Calculations on As4Se3 (space group Pnma) with r2SCAN+D4 yield a total magnetic moment of 0.00 μB per formula unit.

Calculations on TiVO4 (space group Pc) with DFT (r2SCAN) yield a total magnetic moment of 1.00 μB/formula unit.

With r2SCAN+rVV10, we obtain for AgCu2AsS4 (space group I-4) a net moment per formula unit of 0.00 μB.

Calculations on Ni3Li (space group Pmm2) with DFT (PBEsol) (remark: another spin order may be lower) yield a total spin moment per formula unit of 1.25 μB.